Calculated properties

ZrTaMo6 in Amm2
functional: r2SCAN
unit cell volume: 263.5 Å³
number of atoms in the cell: 16

Si₃CGe₂ in P3m1
functional: PET-OMat-S (machine-learned potential)
unit cell volume: 106.4 Å³
number of formula units Z: 1
volume per atom: 17.73 Å³